First-principles data

tetradymite (Bi2Te2S) in R-3m, Sn on Bi's site
functional: r²SCAN+rVV10 with HSE06 band edges
remark: further charges may be stable
ZPL (e⁻ capture at q = 0): 0.47 eV
d_FC (electron capture, initial charge state 0): 0.22 eV
mean phonon energy of the q → q − 1 electron-capture transition with q = 0: 18 meV
lower limit on the Huang–Rhys factor for electron capture by a center of charge 0: 12.0
classical nonradiative multiphonon (NMP) barrier for electron capture in charge state 0: 0.07 eV

2H-YCuO2, +1.6% (10-10) biaxial strain
functional: PET-OMat-S (machine-learned potential)
total energy per atom referenced to zero strain: 6.483 meV atom⁻¹
mean in-plane stress (negative in compression): 4.016 GPa